Calculated properties

Compound & Symmetry & Theory & Remark & Result \\
\hline
M-TaTbO4 & - & PBEsol & - & volume of the unit cell 294.2 Å³; number of atoms in the cell 24 \\
orthorhombic InRhCa & Pnma & PBEsol & - & cell volume (Z = 4) 255.2 Å³ \\
rhombohedral B5Se2S3 & R-3m & r²SCAN+rVV10 & - & unit-cell volume (hexagonal axes) 883.8 Å³; number of formula units Z 6 \\
La2Ni2I & P-6m2 & PBE & - & volume of the unit cell (5 atoms) 133.7 Å³; volume per atom 26.75 Å³ \\
B20 PtAl & P213 & SevenNet-l3i5 (machine-learned potential) & - & conventional cell volume (8 atoms) 119.0 Å³ \\
rhombohedral Mg2SiGe2 & R3m & PBEsol & - & unit cell volume (hexagonal axes) 728.5 Å³; number of atoms in the cell 30 \\
triclinic VAg2BaSeS3 & P1 & SevenNet-l3i5 (machine-learned potential) & doubtful: the cells may differ in a second way, such as a distortion that only some of them made, so their differences needn't come from the stated change & unit cell volume 204.2 Å³; number of formula units Z 1; volume per atom 25.52 Å³ \\
Sn4Pb4C5Ge3 & P3m1 & rev-vdW-DF2 & - & cell volume (16 atoms) 349.2 Å³ \\